DFT results

r2SCAN run on ScTaCoSi2 (C2/m, No. 12), at 8 GPa finished: longest Co–X distance (X = first-shell neighbor) = 2.273 Å, volume change = -4.044 %